[r2SCAN meta-GGA] YFe₃ (space group No. 166): formation energy = 0.01 eV per atom
[DFT-LDA] Ba2Ca2SiGeS8 (space group Pm) (remark: doubtful: it includes the strain energy of another functional's geometry): formation energy = -1.62 eV per atom